[DFT-LDA] BiInNa2Te4 in P2/m: cell volume V (Z = 1) = 240.0 Å³, volume per atom = 30.00 Å³